Within DFT-r2SCAN, Au1 Mn1 Se4 (P2/m) (spins parallel) is found to have a density of states within about 0.4 eV of the Fermi level of 0.308 states/eV per atom, a spin polarisation near the Fermi level of 53.99 % and a largest spin moment on one atom of 4.010 μB.
Within DFT-HSE06, Ca1 N1 Te1 (P2₁/c) is found to have a theoretical least direct gap of 2.46 eV, a theoretical band gap with spin-orbit coupling of 2.14 eV and a theoretical least direct gap with spin-orbit coupling of 2.24 eV.